Simulation summary

crystal	symmetry	case	theory	lowest optical phonon at the zone centre (negative if imaginary) [cm⁻¹]	mean lattice thermal conductivity at 300 K [W/(m K)]	mean lattice thermal conductivity at 300 K with a single isotope of each element [W/(m K)]
orthorhombic ordered Sn0.5Si0.5O2	Cmmm, no. 65	-1% uniaxial strain along [001]	DFT-PBEsol	131.6	34.98	36.50